Simulation summary

PET-OMAD-S+D3(BJ) (machine-learned potential) predicts that LiZnN (lithium zinc nitride) (space group No. 216) has a unit cell volume of 110.2 Å³ and a number of formula units Z of 4.

r2SCAN+U gives La4MgMo2O12 (space group No. 148) a unit cell volume (hexagonal axes, Z = 3) of 718.8 Å³.

r²SCAN gives Nb3Sb (space group Pm-3n) a unit-cell volume (Z = 2) of 147.3 Å³.

GGA-PBEsol predicts that LuAlO3 (LuAP) (space group No. 161) has a unit cell volume (hexagonal axes, Z = 6) of 298.5 Å³.

r²SCAN gives Al2Se3 (aluminium selenide) (space group No. 109) a conventional cell volume of 557.1 Å³ and a number of atoms in the cell of 20.

GGA-PBEsol predicts that Lu2FeAlO6 (space group No. 87) (remark: not the ground state) has a volume of the conventional unit cell of 204.7 Å³ and a number of formula units Z of 2.

r²SCAN predicts that Rb2WO2F4 (space group C2/m) has a volume of the unit cell (18 atoms) of 300.8 Å³.

GGA-PBEsol gives Co4Ag5Sn3 (space group P3m1) a unit cell volume (12 atoms) of 187.1 Å³ and a volume per atom of 15.59 Å³.

HSE predicts that Pt16BiP (space group No. 12) has a volume of the unit cell of 564.9 Å³, a number of formula units Z of 2 and a volume per atom of 15.69 Å³.

r²SCAN predicts that Fr2NaIrF6 (space group Fm-3m) has a volume of the unit cell (Z = 4) of 701.6 Å³.

PET-OMAD-S+D3(BJ) (machine-learned potential) gives CdZnSeTe (space group No. 156) a volume of the conventional unit cell (4 atoms) of 108.3 Å³ and a volume per atom of 27.08 Å³.

GGA-PBEsol predicts that CaYZn (space group No. 8) (remark: doubtful: it relaxed to a cell whose proportions differ from the given one's by over 8%) has a unit-cell volume (Z = 2) of 161.9 Å³ and a volume per atom of 26.98 Å³.

r2SCAN+rVV10 gives ScTi (space group No. 187) a unit cell volume (Z = 1) of 41.38 Å³.

GGA-PBEsol gives Zr2Ag3 (space group I4/mmm) a unit cell volume (10 atoms) of 189.9 Å³.

HSE predicts that Sr2Pt2Al3 (space group No. 12) has a unit-cell volume (Z = 2) of 311.7 Å³.

r2SCAN+U gives Sr2CrWO6 (space group No. 14) a unit cell volume of 242.6 Å³ and a number of atoms in the cell of 20.

PET-OMat-S (machine-learned potential) gives RuAg2 (space group No. 225) a unit cell volume of 242.2 Å³ and a number of formula units Z of 4.

HSE gives Au5InF8 (space group No. 119) a unit cell volume of 429.6 Å³ and a number of atoms in the cell of 28.

GGA-PBEsol gives FeSnSi2 (space group Cmcm) a volume of the unit cell (Z = 4) of 235.5 Å³ and a volume per atom of 14.72 Å³.

PET-OMat-S (machine-learned potential) predicts that double perovskite LiLa2RuO6 has a cell volume V (Z = 2) of 252.1 Å³.

r²SCAN predicts that Ni3GaTe2 (space group No. 194) has a unit-cell volume of 224.5 Å³ and a number of atoms in the cell of 12.

GGA-PBEsol gives fcc palladium a cell volume (4 atoms) of 58.33 Å³.

GGA-PBE gives Nb4Mn4As7 (space group No. 42) a unit cell volume (120 atoms) of 1808 Å³.

DFT-LDA gives Ti3Cr3C2N4 (space group No. 156) a conventional cell volume (Z = 1) of 103.4 Å³.